Simulation summary

Crystal  Symmetry  Method  Remark  Result
lithium iron sulfide (LiFeS2)  P-3m1, trigonal  DFT-PBEsol  another spin order may be lower  total spin moment 0.97 μB per formula unit
Ba2CuTeO6  I4/mmm  DFT (r2SCAN)  -  total spin moment 0.00 μB/formula unit
ThAsSe  P4/nmm, tetragonal  DFT-PBEsol  -  net magnetisation per formula unit 0.00 Bohr magnetons
MnPt  P4/mmm  revTPSS  in its own antiferromagnetic order  total spin moment 0.00 μB/formula unit
barium cadmium oxide (BaCd2O3)  P-3m1, trigonal  DFT (r2SCAN)  -  magnetic moment 0.00 μB per formula unit
MnRh2Pt6  C2/m  TM  not the ground state  net magnetic moment 3.95 μB per formula unit
SrMnWO6  P-1  r2SCAN+U  -  total magnetic moment per formula unit 0.00 μB
HfZrV2H8  R-3m  DFT-PBE  doubtful; another spin order may be lower  total magnetization 2.65 μB per formula unit
HgSiS2F6  P-1, triclinic  HSEsol  -  magnetic moment per formula unit 0.00 μB
praseodymium oxytelluride  I4/mmm, tetragonal  HSEsol  other calculations of this phase find no net moment  magnetic moment 4.0 μB per formula unit
BaAg2As2  I4/mmm  DFT (r2SCAN)  -  total magnetic moment 0.00 μB per formula unit
MoSeS  P-6m2  r2SCAN+D4  -  total magnetic moment per formula unit 0.00 μB
sodium rhenium iodide (Na2ReI6)  P-31m, trigonal  DFT (r2SCAN)  not the ground state  magnetic moment 3.00 μB per formula unit
AlNbTe2I5  C2/m, monoclinic  r2SCAN+rVV10  -  net magnetisation per formula unit 0.00 Bohr magnetons
Bi3Se4Br  C2/m, monoclinic  optB86b-vdW  -  total magnetic moment per formula unit 0.00 μB
tungsten chromium platinum carbide (WCr2PtC)  P4/mmm, tetragonal  AM05  -  total magnetization 0.00 μB per formula unit
Ta-Nb-Fe compound Ta2NbFe3  P4/mmm, tetragonal  DFT (r2SCAN)  -  magnetic moment 2.99 μB per formula unit
Mn2InGa2  Cmmm  DFT-PBEsol  not the ground state  net magnetic moment 5.53 μB/formula unit
lanthanum chloride molybdate  Pc, monoclinic  DFT (r2SCAN)  -  net magnetic moment 0.00 μB per formula unit
UPtSn  P-62m  BLYP+SOC  other calculations of this phase find no net moment  net magnetisation per formula unit 2.20 Bohr magnetons
hafnium zirconium nitride (Hf5Zr2N2)  C2/m, monoclinic  DFT (r2SCAN)  -  magnetic moment per formula unit 0.00 μB
Mg4GeBiI  P-3m1, trigonal  r2SCAN+rVV10  -  magnetic moment per formula unit 0.00 μB
Co-Pt-Ni compound CoPt2Ni  P3m1, trigonal  DFT (r2SCAN)  another spin order may be lower  total spin moment 3.40 μB per formula unit
FeOsAl4  Pmc21  r2SCAN+rVV10  another spin order may be lower  total spin moment 1.09 μB/formula unit
cubic strontium magnesium tungstate  -  r2SCAN+rVV10  -  total spin moment 0.00 μB/formula unit
MgRu2Ir3  P-6m2  DFT (r2SCAN)  -  magnetic moment 0.00 μB per formula unit
Co-Pd-Fe compound Co2PdFe9  P4/mmm, tetragonal  AM05  another spin order may be lower  total spin moment 27.01 μB per formula unit
nickel vanadium tungsten oxide (Ni6V2W2O17)  R32, rhombohedral  r2SCAN+U+rVV10  the magnetic order is undecided  magnetic moment per formula unit 4.00 μB
Pb2OsO4  P42/mbc  DFT (r2SCAN)  -  net moment 0.00 μB/formula unit
sodium ruthenium oxide (NaRuO3)  Pnna, orthorhombic  DFT (r2SCAN)  -  total spin moment per formula unit 3.0 μB
lithium lanthanum tin telluride (LiLa3SnTe3)  P2_1/m, monoclinic  DFT (r2SCAN)  -  total magnetic moment per formula unit 0.00 μB
niobium molybdenum carbide (Nb2Mo2C3)  Cmmm, orthorhombic  DFT (r2SCAN)  -  total magnetic moment per formula unit 0.00 μB